Calculations on C5H5N9O6 (P-1) with r2SCAN+rVV10 yield a ΔE$_{f}$ of -0.05 eV per atom.
Calculations on SnBa$_{3}$Te$_{4}$ (Pmm2) with LDA (remark: doubtful: it includes the strain energy of another functional's geometry) yield a ΔE$_{f}$ of -1.34 eV per atom.
With r2SCAN, we obtain for LiYB12 (Fm-3m) a ΔE$_{f}$ of -0.32 eV per atom.
With r2SCAN, we obtain for Ni$_{8}$Mo (I4/mmm) a ΔE$_{f}$ of 0.00 eV per atom.
With r2SCANh, we obtain for AlAg$_{8}$As$_{7}$Se$_{16}$ (P$\bar{1}$) a ΔE$_{f}$ of -0.17 eV per atom.
Calculations on AlAgZr (P$\bar{6}$m2) with r2SCAN yield a ΔE$_{f}$ of -0.32 eV per atom.
With r2SCAN, we obtain for Mg3RuO5 (P-1) a ΔE$_{f}$ of -2.33 eV per atom.
Calculations on NpPO4 (P21/c) with r2SCAN yield a ΔE$_{f}$ of -3.11 eV per atom.
Calculations on Ge2SnTe4 (C2/m) with HSE06 (remark: doubtful: it includes the strain energy of another functional's geometry) yield a ΔE$_{f}$ of -0.06 eV per atom.
With r2SCAN+rVV10, we obtain for orthorhombic C₂H₆AlCl₃Te (Pbcm, no. 57) a ΔE$_{f}$ of -0.65 eV per atom.
With r2SCAN, we obtain for Hf$_{5}$Ge$_{4}$ (Pnma) a ΔE$_{f}$ of -0.76 eV per atom.
With PBE+U, we obtain for Ni$_{2}$Rb$_{3}$F$_{9}$ (P6$_{3}$/mmc) a ΔE$_{f}$ of -2.47 eV per atom.
Calculations on ordered LaCo$_{2}$BSi$_{0.5}$Ge$_{0.5}$ (Amm2) with SOGGA yield a ΔE$_{f}$ of -0.57 eV per atom.
With r2SCAN, we obtain for BiYSr$_{2}$Se$_{5}$ (C2/m) a ΔE$_{f}$ of -1.77 eV per atom.
Calculations on MnNiCs$_{2}$O$_{4}$ (P2) with r2SCAN+U yield a ΔE$_{f}$ of -1.49 eV per atom.
With r2SCANh, we obtain for Ti2SiN (P63/mmc) a ΔE$_{f}$ of -1.33 eV per atom.
With r2SCAN, we obtain for Mn2Fe3Al3 (C2/m) a ΔE$_{f}$ of -0.20 eV per atom.
With HSE06, we obtain for NiMoTi$_{2}$ (P4/mmm) a ΔE$_{f}$ of -0.24 eV per atom.
With revTPSS, we obtain for spinel Rh$_{2}$CuS$_{4}$ a ΔE$_{f}$ of -0.37 eV per atom.
Calculations on WNbCN (Amm2) with PBEsol yield a ΔE$_{f}$ of -0.69 eV per atom.
With r2SCAN, we obtain for AlAg$_{3}$F$_{6}$ (P2$_{1}$/c) a ΔE$_{f}$ of -2.26 eV per atom.
Calculations on PtPd$_{4}$MgSb (P4/mmm) with r2SCAN yield a ΔE$_{f}$ of -0.52 eV per atom.
Calculations on GaIn$_{2}$N$_{3}$ (Pm) with WC (remark: doubtful: it includes the strain energy of another functional's geometry) yield a ΔE$_{f}$ of -0.16 eV per atom.
With r2SCAN+rVV10, we obtain for Be$_{2}$MgSe$_{3}$ (Imm2) a ΔE$_{f}$ of -1.06 eV per atom.
With r2SCAN, we obtain for RhMnSc$_{2}$ (Fm$\bar{3}$m) a ΔE$_{f}$ of -0.51 eV per atom.
With r2SCAN, we obtain for Zn$_{2}$Au$_{2}$Mn (C2/m) a ΔE$_{f}$ of -0.23 eV per atom.
Calculations on ordered ZnTe$_{0.5}$S$_{0.5}$ (Pmn2$_{1}$) with r2SCAN+rVV10 yield a ΔE$_{f}$ of -0.71 eV per atom.
Calculations on In$_{2}$CaO$_{4}$ (Fd$\bar{3}$m) with r2SCANh yield a ΔE$_{f}$ of -2.25 eV per atom.
With r2SCAN, we obtain for Sc2Ru3Sn5 (I-43m) a ΔE$_{f}$ of -0.41 eV per atom.
Calculations on RuFe$_{5}$Ta$_{6}$ (Cmmm) with r2SCAN yield a ΔE$_{f}$ of -0.12 eV per atom.
Calculations on Lu$_{3}$YSb$_{2}$Te$_{2}$ (Cm) with SevenNet-0 (machine-learned potential) yield a ΔE$_{f}$ of -1.19 eV per atom.
With PET-OMat-S (machine-learned potential), we obtain for MgSb$_{4}$Te$_{7}$ (P$\bar{3}$m1) (remark: doubtful: it includes the strain energy of another functional's geometry) a ΔE$_{f}$ of -0.24 eV per atom.